DFT results

formula & space group & method & result \\
\hline
monoclinic TlAlPAs & Cm & PBEsol & unit-cell volume (16 atoms) 395.3 Å³ \\
Ti3Mo2 & R-3m & SOGGA11 & unit-cell volume (hexagonal axes) 249.9 Å³; number of atoms in the cell 15 \\
rhombohedral ScInTe3 & R3m & r2SCAN+rVV10 & unit-cell volume (hexagonal axes, Z = 3) 496.6 Å³ \\
rhombohedral Li3NiCr3S8 & R-3m & r²SCAN & unit-cell volume (hexagonal axes, Z = 3) 741.1 Å³ \\
BiTi6S13Cl & P3 & HSE06+D3 & unit-cell volume 403.8 Å³; number of formula units Z 1 \\
Mn2IF3 & C2 & r2SCAN+U & unit-cell volume 372.6 Å³; number of atoms in the cell 12 \\
tetragonal PbAu2(CN)4 & I4/mmm & r2SCAN+rVV10 & unit-cell volume 378.8 Å³; number of atoms in the cell 22; volume per atom 17.22 Å³ \\
cubic Rh2CuSi & Fm-3m & r2SCAN+rVV10 & unit-cell volume (16 atoms) 197.5 Å³ \\
rhombohedral PSb2Te4 & R-3m & LDA & unit-cell volume (hexagonal axes, Z = 3) 597.0 Å³ \\
cubic Ti3Zn & Pm-3m & r²SCAN & unit-cell volume 64.52 Å³; number of atoms in the cell 4 \\
monoclinic LaNiO2(AsO4) & P21/m & r²SCAN & unit-cell volume (18 atoms) 227.7 Å³ \\
orthorhombic ScNiRuAl & Pmmm & r²SCAN & unit-cell volume 56.60 Å³; number of atoms in the cell 4 \\